DFT (r2SCAN) run on MgBa₅ (C2/m) finished: bulk modulus = 9 GPa